First-principles data

At the r2SCAN meta-GGA level, the S 2p core level of 1T-ZrS2 (space group P-3m1) (reference: 2H-TaS2, in space group 194) shows a core-level binding energy referenced to the VBM of 160.44 eV, a core-level binding energy shift of -0.37 eV, an initial-state contribution to the core-level shift of -0.83 eV and a screening contribution to the core-level shift of 0.47 eV.

According to MS2, IrMo2Si3 (space group P4/mmm, no. 123) has an electronic density of states near the Fermi level (within about 0.2 eV) of 0.610 states/eV per atom.

According to r2SCAN meta-GGA, NbFeRhPt (space group Pmmm) has a mean imaginary part of the interband dielectric function from 800 to 2500 nm of 25.

At the r2SCAN meta-GGA level, Al2Au2Se3S (space group C2, no. 5) shows a bulk elastic modulus of 33 GPa.